{"compound": "Y2Pd3PtAl4", "space_group": "P-4m2, No. 115", "method": "r²SCAN", "Re(ε) at 633 nm": -11, "imaginary part of the relative permittivity at 633 nm": 8.9}
{"compound": "HfVNi4", "space_group": "Pmmn, No. 59", "system": "on the lattice of VMoNi4", "method": "LDA", "calculated bandgap energy [eV]": 0.00}
{"compound": "Ca3GeSi2O9", "space_group": "P-1", "method": "HSE06", "ion-clamped dielectric constant": 2.69, "optical index n": 1.64, "birefringence Δn": 0.021, "reflectance in the transparent region below the gap": 0.059, "α_e [Å³ per formula unit]": 17.6}
{"compound": "Pbca ZnAs (010) covered by P-6m2 WC (10-11)", "method": "r2SCAN+rVV10", "remark": "this method failed a lab check: work of separation", "work of separation per unit area [J m⁻²]": 2.17}